DFT results

cubic PtPd6Cu (space group Fm-3m, no. 225) was studied in GAM, where its unit cell volume (Z = 4) equals 499.5 Å³ and its volume per atom equals 15.61 Å³.